DFT results

When GeSi₇ (space group P-4m2, no. 115) is calculated with r2SCAN meta-GGA, the volume is 20.4 Å3/atom.
We ran HSE06 hybrid DFT on YRhPb (space group P4/nmm) and found that its volume is 23.0 Å3/atom.
When FrRb5F6 (space group C2/m) is calculated with r2SCAN meta-GGA, the volume is 23.5 Å3/atom.
When TmHo₂Rb₃O₆ (space group C2/m, no. 12) is calculated with r2SCAN meta-GGA, the volume is 16.7 Å3/atom.